When monoclinic SiSe3 (space group No. 11) is calculated with vdW-DF2, the unit-cell volume is 226.7 Å³ and the number of atoms in the cell is 8.

When rhombohedral ZrWCo4Ga2 (space group No. 166) is calculated with r2SCAN, the unit-cell volume (hexagonal axes, 24 atoms) is 315.6 Å³.

When tetragonal BeCaTe2 (space group No. 122) is calculated with HSE06, the unit-cell volume (16 atoms) is 460.6 Å³.

We ran rev-vdW-DF2 on hexagonal SrCu (space group No. 194) and found that its cell volume is 244.0 Å³ and its number of formula units Z is 4.

When Mg2SSe (space group R3m) is calculated with PBEsol, the unit-cell volume (hexagonal axes) is 291.4 Å³ and the number of atoms in the cell is 12.

We ran r²SCAN+rVV10 on tetragonal CaNi2As2 (space group No. 139) and found that its unit-cell volume (Z = 2) is 161.3 Å³.

We ran r2SCAN on triclinic Sr4SnN4 (space group No. 2) and found that its unit cell volume is 347.9 Å³ and its number of atoms in the cell is 18.

When monoclinic Ba2BiCu2S5 (space group No. 12) is calculated with r2SCAN, the unit cell volume is 473.4 Å³ and the number of atoms in the cell is 20.

We ran r2SCAN on tetragonal LaPt2InSi (space group No. 129) and found that its conventional cell volume is 202.6 Å³ and its number of formula units Z is 2.

We ran r2SCAN on monoclinic Rb2SiTe2S (space group No. 12) and found that its unit cell volume (24 atoms) is 898.3 Å³.

When K2Cu2UTe4 (space group C2/m) is calculated with r²SCAN+rVV10, the unit cell volume (18 atoms) is 534.8 Å³.

We ran r2SCAN on monoclinic NbVCo2Sn2 (space group No. 6) and found that its cell volume V (24 atoms) is 400.6 Å³ and its volume per atom is 16.69 Å³.

When tetragonal Li3RhH4 (space group No. 139) is calculated with r2SCAN, the unit cell volume (16 atoms) is 121.6 Å³ and the volume per atom is 7.600 Å³.

We ran r2SCAN on Y8IrAg2 (space group C2/m) and found that its cell volume is 597.7 Å³ and its number of formula units Z is 2.

When rhombohedral In6AlP7 (space group No. 160) is calculated with PET-OMat-S (machine-learned potential), the cell volume (hexagonal axes) is 1074 Å³, the number of atoms in the cell is 42 and the volume per atom is 25.58 Å³.

We ran PBEsol on orthorhombic MnAs (space group No. 62) and found that its cell volume V (8 atoms) is 109.1 Å³.